DFT results

r2SCAN meta-GGA run on Ba4 Bi3 O12 Pb1 in R-3, No. 148 finished: cell volume V (hexagonal axes, 60 atoms) = 983.4 Å³
SevenNet-0 (machine-learned potential) run on PbHgSSe in R3m finished: cell volume V (hexagonal axes) = 329.7 Å³, number of atoms in the cell = 12
PET-OMat-S (machine-learned potential) run on La1 P4 Sc1 Y2 in P2/m, No. 10 finished: volume of the unit cell (8 atoms) = 184.7 Å³, volume per atom = 23.08 Å³
r2SCAN+rVV10 run on Se1 Ta1 in P21/m, No. 11 finished: conventional cell volume = 1393 Å³, number of atoms in the cell = 68